Computed values

At the r2SCAN meta-GGA level, Sc4Zr5 (space group P6/mmm) shows a root-mean-square Fermi velocity of 2.34 10⁵ m/s, a plasma frequency along a of 2.20 eV, a plasma frequency along b of 2.20 eV and a plasma frequency along c of 2.13 eV. At the r2SCAN meta-GGA level, NiRh3 (space group P63/mmc) shows a root-mean-square Fermi velocity of 4.12 10⁵ m/s, a plasma frequency along a of 5.75 eV, a plasma frequency along b of 5.75 eV and a plasma frequency along c of 5.39 eV. At the r2SCAN meta-GGA level, NaSr2Au4 (space group R-3m) shows a root-mean-square Fermi velocity of 6.13 10⁵ m/s, a plasma frequency along a of 4.10 eV, a plasma frequency along b of 4.10 eV and a plasma frequency along c of 3.75 eV. At the r2SCAN meta-GGA level, YSn (space group Cmcm) shows a root-mean-square Fermi velocity of 5.11 10⁵ m/s, a plasma frequency along a of 2.20 eV, a plasma frequency along b of 2.86 eV and a plasma frequency along c of 5.20 eV. According to r2SCAN meta-GGA, Cu2GeTe3 (space group Imm2) has a root-mean-square Fermi velocity of 3.67 10⁵ m/s, a plasma frequency along a of 1.80 eV, a plasma frequency along b of 1.14 eV and a plasma frequency along c of 1.36 eV. According to r2SCAN meta-GGA, Pt2AuZn4 (space group Cmmm) has a root-mean-square Fermi velocity of 9.26 10⁵ m/s, a plasma frequency along a of 3.97 eV, a plasma frequency along b of 6.20 eV and a plasma frequency along c of 7.04 eV. According to r2SCAN meta-GGA, Zr2Si (space group I4/mcm) has a root-mean-square Fermi velocity of 4.59 10⁵ m/s, a plasma frequency along a of 2.77 eV, a plasma frequency along b of 2.77 eV and a plasma frequency along c of 4.69 eV. According to r2SCAN meta-GGA, L21 Pd2ZrIn has a root-mean-square Fermi velocity of 4.51 10⁵ m/s, a plasma frequency along a of 4.42 eV, a plasma frequency along b of 4.42 eV and a plasma frequency along c of 4.42 eV. At the r2SCAN meta-GGA level, DyNiSn4 (space group Cmmm) shows a root-mean-square Fermi velocity of 6.46 10⁵ m/s and a ratio of the middle to the lowest plasma frequency of 1.4.